Calculations on Nb6Mo5Ga (space group Immm) with r²SCAN yield a 450 nm reflectance of 56 %, a 550 nm reflectance of 60 %, a 633 nm reflectance of 63 % and a 650 nm reflectance of 63 %.
With r²SCAN, we obtain for tetragonal CaY2GaO (space group P4/mmm, #123) a 450 nm reflectance of 49 %, a 550 nm reflectance of 55 %, a 633 nm reflectance of 55 % and a 650 nm reflectance of 55 %.
Calculations on Mg2Pd2CuZn5 (space group P4/mbm) with r²SCAN yield a 450 nm reflectance of 68 %, a 550 nm reflectance of 80 %, a 633 nm reflectance of 82 % and a 650 nm reflectance of 82 %.
With r²SCAN, we obtain for rhombohedral Y3Cu7Al2 (space group R-3m, #166) a 450 nm reflectance of 41 %, a 550 nm reflectance of 61 %, a 633 nm reflectance of 66 % and a 650 nm reflectance of 66 %.
With r²SCAN, we obtain for monoclinic BaAu2In5 (space group C2/m, #12) a 450 nm reflectance of 68 %, a 550 nm reflectance of 69 %, a 633 nm reflectance of 71 % and a 650 nm reflectance of 71 %.
With r²SCAN, we obtain for orthorhombic Mg3Ga6Al (space group Immm, #71) a 450 nm reflectance of 81 %, a 550 nm reflectance of 77 %, a 633 nm reflectance of 77 % and a 650 nm reflectance of 77 %.
With r²SCAN, we obtain for Ni6SnSb (space group P4/mmm) a 450 nm reflectance of 48 %, a 550 nm reflectance of 60 %, a 633 nm reflectance of 67 % and a 650 nm reflectance of 68 %.
With r²SCAN, we obtain for tetragonal Ba2Pd7ZnP3 (space group I-4m2, #119) a 450 nm reflectance of 48 %, a 550 nm reflectance of 46 %, a 633 nm reflectance of 48 % and a 650 nm reflectance of 47 %.
With r²SCAN, we obtain for monoclinic Mg2ScNb3N6 (space group C2/m, #12) a 450 nm reflectance of 26 %, a 550 nm reflectance of 27 %, a 633 nm reflectance of 47 % and a 650 nm reflectance of 50 %.
Calculations on rhombohedral Mg8Ag6Zn (space group R-3, #148) with r²SCAN yield a 450 nm reflectance of 63 %, a 550 nm reflectance of 70 %, a 633 nm reflectance of 76 % and a 650 nm reflectance of 77 %.
Calculations on orthorhombic MgRh5 (space group Cmmm, #65) with r²SCAN yield a 450 nm reflectance of 74 %, a 550 nm reflectance of 75 %, a 633 nm reflectance of 74 % and a 650 nm reflectance of 75 %.
With r²SCAN, we obtain for VNi3Al2 (space group P4/mmm) a 450 nm reflectance of 49 %, a 550 nm reflectance of 46 %, a 633 nm reflectance of 46 % and a 650 nm reflectance of 47 %.
With r²SCAN, we obtain for cubic ScTiRhIr (space group F-43m, #216) a 450 nm reflectance of 41 %, a 550 nm reflectance of 43 %, a 633 nm reflectance of 49 % and a 650 nm reflectance of 50 %.
With r²SCAN, we obtain for orthorhombic MgHfZnSn (space group Pmmm, #47) a 450 nm reflectance of 53 %, a 550 nm reflectance of 53 %, a 633 nm reflectance of 53 % and a 650 nm reflectance of 52 %.
Calculations on LiSrMgSn2 (space group I-4m2) with r²SCAN yield a 450 nm reflectance of 41 %, a 550 nm reflectance of 52 %, a 633 nm reflectance of 48 % and a 650 nm reflectance of 47 %.
Calculations on tetragonal Rh2ZrGa (space group I4/mmm, #139) with r²SCAN yield a 450 nm reflectance of 47 %, a 550 nm reflectance of 49 %, a 633 nm reflectance of 46 % and a 650 nm reflectance of 46 %.
Calculations on tetragonal Nb5GaB2 (space group I4/mcm, #140) with r²SCAN yield a 450 nm reflectance of 48 %, a 550 nm reflectance of 51 %, a 633 nm reflectance of 55 % and a 650 nm reflectance of 55 %.
With r²SCAN, we obtain for hexagonal Th6CoTl2 (space group P-62m, #189) a 450 nm reflectance of 65 %, a 550 nm reflectance of 70 %, a 633 nm reflectance of 69 % and a 650 nm reflectance of 70 %.
With r²SCAN, we obtain for tetragonal PuSe2 (plutonium diselenide) (space group P4/nmm, #129) a 450 nm reflectance of 23 %, a 550 nm reflectance of 37 %, a 633 nm reflectance of 44 % and a 650 nm reflectance of 46 %.
Calculations on orthorhombic Mg6InGa5 (space group Immm, #71) with r²SCAN yield a 450 nm reflectance of 79 %, a 550 nm reflectance of 69 %, a 633 nm reflectance of 76 % and a 650 nm reflectance of 75 %.
With r²SCAN, we obtain for Ca2Au3InAl4 (space group P-4m2) a 450 nm reflectance of 52 %, a 550 nm reflectance of 56 %, a 633 nm reflectance of 62 % and a 650 nm reflectance of 63 %.
With r²SCAN, we obtain for orthorhombic Sc3Ni2Ga7 (space group Cmmm, #65) a 450 nm reflectance of 49 %, a 550 nm reflectance of 51 %, a 633 nm reflectance of 54 % and a 650 nm reflectance of 55 %.
With r²SCAN, we obtain for Sc4Rh2Cu (space group R-3m) a 450 nm reflectance of 36 %, a 550 nm reflectance of 43 %, a 633 nm reflectance of 55 % and a 650 nm reflectance of 57 %.
With r²SCAN, we obtain for hexagonal Zr2NiAs2 (space group P63/mmc, #194) a 450 nm reflectance of 46 %, a 550 nm reflectance of 53 %, a 633 nm reflectance of 57 % and a 650 nm reflectance of 56 %.